DFT results

ordered Cd<sub>0.375</sub>Mg<sub>0.625</sub>Te (R3m, no. 160) by r2SCAN => unit cell volume (hexagonal axes, 48 atoms) 1646 Å³, volume per atom 34.29 Å³